DFT results

Within DFT (r2SCAN), V$_{6}$SrO$_{11}$ in P6$_{3}$/mmc, #194 is found to have a net moment of 10.00 μB per formula unit. Within DFT (r2SCAN), ErCoC in P42/mmc (remark: other calculations of this phase find no net moment) is found to have a net moment of 3.97 μB per formula unit. AlSnMn$_{2}$ in P4/mmm, #123 was studied in DFT-PBEsol (remark: another spin order may be lower), where its net moment equals 4.39 μB per formula unit. ZnTeO$_{4}$ in P2/c, #13 was studied in DFT (r2SCAN), where its net moment equals 0.00 μB per formula unit. Within rev-vdW-DF2, CoSrO$_{2}$ in P3$_{1}$21, #152 (remark: other calculations of this phase find no net moment) is found to have a net moment of 3.00 μB per formula unit. Within DFT (r2SCAN), AlCs$_{3}$O$_{3}$ in C2/m, #12 is found to have a net moment of 0.00 μB per formula unit. NiZr$_{2}$Sb$_{4}$ in P$\bar{4}$m2, #115 was studied in DFT-PBE, where its net moment equals 0.00 μB per formula unit. WCrF$_{6}$ in R$\bar{3}$, #148 was studied in DFT-PBEsol (remark: doubtful: a missing or small moment may come from starting with too little spin, or none; other calculations of this phase find no net moment), where its net moment equals 3.18 μB per formula unit. K2PaU2S6 in C2/m was studied in r²SCAN+rVV10, where its net moment equals 7.00 μB per formula unit. Within r²SCAN+rVV10, LuTe$_{2}$ in Immm, #71 is found to have a net moment of 0.00 μB per formula unit. GaNiU in P$\bar{6}$2m, #189 was studied in DFT (LDA) (remark: other calculations of this phase find no net moment), where its net moment equals 1.6 μB per formula unit. GaFe in Pm$\bar{3}$m, #221 was studied in DFT-PBEsol (remark: the magnetic order is undecided), where its net moment equals 0.7 μB per formula unit. ZnFe$_{2}$V in Fm$\bar{3}$m, #225 was studied in DFT (r2SCAN), where its net moment equals 3.6 μB per formula unit. NiIrSrBaO$_{6}$ in F$\bar{4}$3m, #216 was studied in DFT (r2SCAN) (remark: another spin order may be lower), where its net moment equals 5.0 μB per formula unit. Ni$_{2}$V$_{3}$WP$_{6}$O$_{24}$ in P1, #1 was studied in r²SCAN+U, where its net moment equals 1.00 μB per formula unit. Within r²SCAN+rVV10, Cu$_{2}$Ca$_{3}$O$_{4}$I$_{2}$ in I4/mmm, #139 is found to have a net moment of 0.00 μB per formula unit.